DFT results

orthorhombic BaN₂O₂Si₂ (space group Pbcn, no. 60), C on the N site | r2SCAN with HSE06 band edges | no. of unpaired e⁻ (charge +1): 0.00 | no. of unpaired e⁻ (charge 0): 1 | no. of unpaired e⁻ (charge -1): 0.00
orthorhombic GeSe₂ (space group Fdd2, no. 43), Br on the Se site, site 16b at 0.09 0.23 0.09 | r2SCAN+rVV10 with HSE06 band edges | no. of unpaired e⁻ (charge +1): 0.00 | no. of unpaired e⁻ (charge 0): 1 | no. of unpaired e⁻ (charge -1): 0.00
monoclinic BeCuGaSe₃ (space group Cm, no. 8), antisite Ga on the Cu sublattice | r2SCAN with HSE06 band edges (remark: further charges may be stable) | no. of unpaired e⁻ (charge +2): 0.00 | no. of unpaired e⁻ (charge +1): 1 | no. of unpaired e⁻ (charge 0): 0.00
KNaSmTaO5 (space group P4/nmm), W on Ta's site | r2SCAN with HSE06 band edges | no. of unpaired e⁻ (charge +1): 0.00 | no. of unpaired e⁻ (charge 0): 1
monoclinic GeS₃Sn (space group P2₁/c, no. 14), antisite Sn on the Ge sublattice | r2SCAN+rVV10 with HSE06 band edges (remark: further charges may be stable) | no. of unpaired e⁻ (charge +1): 1 | no. of unpaired e⁻ (charge 0): 0.00
rhombohedral F₆LiTa (space group R3̄, no. 148), S on the F site | r2SCAN with HSE06 band edges (remark: further charges may be stable) | no. of unpaired e⁻ (charge +3): 0.00 | no. of unpaired e⁻ (charge +1): 0.00 | no. of unpaired e⁻ (charge 0): 1 | no. of unpaired e⁻ (charge -1): 0.00
hexagonal MoSe₄W (space group P6̄m2, no. 187), Mo vacancy | r2SCAN+rVV10 with HSE06 band edges | no. of unpaired e⁻ (charge 0): 2 | no. of unpaired e⁻ (charge -1): 3 | no. of unpaired e⁻ (charge -2): 4 | no. of unpaired e⁻ (charge -3): 1
SiSe2 (space group I-42d), interstitial Si | r2SCAN+rVV10 with HSE06 band edges | no. of unpaired e⁻ (charge +2): 0.00 | no. of unpaired e⁻ (charge 0): 0.00 | no. of unpaired e⁻ (charge -1): 1 | no. of unpaired e⁻ (charge -2): 0.00
monoclinic Mg₃Se₂Te (space group Cc, no. 9), N on the Te site | r2SCAN+rVV10 with HSE06 band edges (remark: further charges may be stable) | no. of unpaired e⁻ (charge 0): 1 | no. of unpaired e⁻ (charge -1): 0.00
triclinic GeNa₄O₄ (space group P1̄, no. 2), Ni on the Ge site | r2SCAN with HSE06 band edges | no. of unpaired e⁻ (charge +1): 5 | no. of unpaired e⁻ (charge 0): 4 | no. of unpaired e⁻ (charge -1): 3
orthorhombic Ge₄Se₉ (space group Pca2₁, no. 29), Cl on the Se site, site 4a at 0.15 0.34 0.48 | r2SCAN+rVV10 with HSE06 band edges | no. of unpaired e⁻ (charge +1): 0.00 | no. of unpaired e⁻ (charge 0): 1 | no. of unpaired e⁻ (charge -1): 0.00
MgO (space group Fm-3m), Mn on Mg's site | r2SCAN with HSE06 band edges | no. of unpaired e⁻ (charge +2): 3 | no. of unpaired e⁻ (charge +1): 4 | no. of unpaired e⁻ (charge 0): 5
B-Ta2O5 (space group C2/c), interstitial Mn | r2SCAN with HSE06 band edges (remark: further charges may be stable) | no. of unpaired e⁻ (charge +4): 3 | no. of unpaired e⁻ (charge +3): 4 | no. of unpaired e⁻ (charge +2): 5
triclinic Al₃GaO₆ (space group P1̄, no. 2), F on the O site, site 2i at 0.12 0.83 0.67 | r2SCAN with HSE06 band edges (remark: further charges may be stable) | no. of unpaired e⁻ (charge +1): 0.00 | no. of unpaired e⁻ (charge 0): 1
Ruddlesden–Popper O₇Sr₃Ti₂, interstitial O | r2SCAN with HSE06 band edges | no. of unpaired e⁻ (charge +1): 1 | no. of unpaired e⁻ (charge 0): 0.00 | no. of unpaired e⁻ (charge -2): 0.00
Hg2(AsO4)F (space group C2/c), O on F's site | r2SCAN with HSE06 band edges | no. of unpaired e⁻ (charge +1): 2 | no. of unpaired e⁻ (charge 0): 1 | no. of unpaired e⁻ (charge -1): 0.00
Cu2ZnIn2S5 (space group Cm), Cu on Zn's site | r2SCAN with HSE06 band edges | no. of unpaired e⁻ (charge 0): 1 | no. of unpaired e⁻ (charge -1): 0.00
cubic PRhSe (space group P2₁3, no. 198), F on the Se site | r2SCAN with HSE06 band edges | no. of unpaired e⁻ (charge +1): 0.00 | no. of unpaired e⁻ (charge 0): 1
monoclinic O₈SnSrV₂ (space group C2/c, no. 15), antisite vanadium on the Sn sublattice | r2SCAN with HSE06 band edges | no. of unpaired e⁻ (charge +1): 0.00 | no. of unpaired e⁻ (charge 0): 1 | no. of unpaired e⁻ (charge -1): 2 | no. of unpaired e⁻ (charge -2): 3
InSiTe (space group R-3m), In vacancy | r2SCAN+rVV10 with HSE06 band edges | no. of unpaired e⁻ (charge 0): 1 | no. of unpaired e⁻ (charge -1): 0.00
orthorhombic-I O₂Zr (space group Pbca, no. 61), Al on the Zr site | r2SCAN with HSE06 band edges | no. of unpaired e⁻ (charge +2): 1 | no. of unpaired e⁻ (charge +1): 0.00 | no. of unpaired e⁻ (charge -1): 0.00
scheelite-type CaF₄Zn, interstitial F | r2SCAN with HSE06 band edges (remark: further charges may be stable) | no. of unpaired e⁻ (charge 0): 1 | no. of unpaired e⁻ (charge -1): 0.00
chalcostibite CuS₂Sb (space group Pnma, no. 62), antisite Sb on the S sublattice, site 4c at 0.12 0.25 0.32 | r2SCAN+rVV10 with HSE06 band edges (remark: further charges may be stable) | no. of unpaired e⁻ (charge 0): 1 | no. of unpaired e⁻ (charge -1): 0.00
hawleyite (CdS), P on the S site | r2SCAN with HSE06 band edges | no. of unpaired e⁻ (charge +2): 1 | no. of unpaired e⁻ (charge +1): 0.00 | no. of unpaired e⁻ (charge 0): 1 | no. of unpaired e⁻ (charge -1): 0.00
KBaYSi2O7 (space group P21/c), Na on Ba's site | r2SCAN with HSE06 band edges (remark: further charges may be stable) | no. of unpaired e⁻ (charge 0): 1 | no. of unpaired e⁻ (charge -1): 0.00
Sb2O3 (space group Pccn), Mg on Sb's site | r2SCAN with HSE06 band edges (remark: further charges may be stable) | no. of unpaired e⁻ (charge 0): 1 | no. of unpaired e⁻ (charge -1): 0.00
orthorhombic LiN₃Si₂ (space group Cmc2₁, no. 36), O on the N site, site 4a at 0 0.23 0.57 | r2SCAN with HSE06 band edges | no. of unpaired e⁻ (charge +1): 0.00 | no. of unpaired e⁻ (charge -1): 0.00 | no. of unpaired e⁻ (charge -2): 1 | no. of unpaired e⁻ (charge -3): 0.00
cubic Al₃InSb₄ (space group P4̄3m, no. 215), Sb vacancy | r2SCAN+rVV10 with HSE06 band edges (remark: further charges may be stable) | no. of unpaired e⁻ (charge +1): 0.00 | no. of unpaired e⁻ (charge -1): 0.00 | no. of unpaired e⁻ (charge -2): 1 | no. of unpaired e⁻ (charge -3): 0.00
monoclinic O₅SiSrTi (space group C2/c, no. 15), F on the O site, site 4e at 0 0.06 0.25 | r2SCAN with HSE06 band edges (remark: further charges may be stable; Its formation energy is below zero at every Fermi level, so either the crystal takes up this defect in bulk, or a competing phase that would limit it isn't listed) | no. of unpaired e⁻ (charge +1): 0.00 | no. of unpaired e⁻ (charge 0): 1
zinc-blende InSb, Sn on the Sb site | r2SCAN+rVV10 with HSE06 band edges | no. of unpaired e⁻ (charge 0): 1 | no. of unpaired e⁻ (charge -1): 0.00
orthorhombic Al₂F₂GeO₄ (space group Pnma, no. 62), antisite O on the F sublattice | r2SCAN with HSE06 band edges (remark: further charges may be stable) | no. of unpaired e⁻ (charge 0): 1 | no. of unpaired e⁻ (charge -1): 0.00
rhombohedral Ag₃As₂K₃ (space group R3̄m, no. 166), interstitial As | r2SCAN+rVV10 with HSE06 band edges | no. of unpaired e⁻ (charge 0): 1 | no. of unpaired e⁻ (charge -1): 0.00